- RbLu(SeO4)2 (P-3): r2SCAN+SOC electronic band gap at the r2SCAN+SOC level 4.72 eV
- K2TlGaCl4 (P2/m): r2SCAN+SOC electronic band gap at the r2SCAN+SOC level 3.71 eV
- BaCaTa2O7 (Immm): r2SCAN+SOC electronic band gap at the r2SCAN+SOC level 2.83 eV
- AgAlTeSe (Cc): r2SCAN+SOC electronic band gap at the r2SCAN+SOC level 1.63 eV
- Sr5Mo2P7 (P-1): r2SCAN+SOC electronic band gap at the r2SCAN+SOC level 0.69 eV
- K4CrO5 (I4): r2SCAN+SOC electronic band gap at the r2SCAN+SOC level 1.50 eV
- Ra3SiO5 (I4/mcm): r2SCAN+SOC electronic band gap at the r2SCAN+SOC level 3.75 eV
- Fr3KPo2 (P-4m2): r2SCAN+SOC electronic band gap at the r2SCAN+SOC level 1.02 eV
- SrGeV2O8 (C2/c): r2SCAN+SOC electronic band gap at the r2SCAN+SOC level 3.54 eV
- Bi2(CO3)3 (I2_13): r2SCAN+SOC electronic band gap at the r2SCAN+SOC level 3.50 eV
- KBaY(BO3)2 (R3m): r2SCAN+SOC electronic band gap at the r2SCAN+SOC level 4.75 eV
- C6H10N4 (P21/c): r2SCAN+SOC electronic band gap at the r2SCAN+SOC level 3.08 eV
- Rb2Li2SiO4 (P-1): r2SCAN+SOC electronic band gap at the r2SCAN+SOC level 4.78 eV
- Ag5GaCl8 (I-4): r2SCAN+SOC electronic band gap at the r2SCAN+SOC level 2.04 eV
- C11H13N5 (P-1): r2SCAN+SOC electronic band gap at the r2SCAN+SOC level 4.27 eV
- BaAu2(SO4)4 (C2/m): r2SCAN+SOC electronic band gap at the r2SCAN+SOC level 2.34 eV